FeGaPt3 (C2/c, monoclinic) | r2SCAN | Fe 3d contribution to N(E_F) in states per eV per Fe atom: 0.61 | Pt 5d contribution to N(E_F) in states per eV per Pt atom: 0.31 | Ga 4s contribution to N(E_F) in states per eV per Ga atom: 0.046 | Ga 4p contribution to N(E_F) in states per eV per Ga atom: 0.21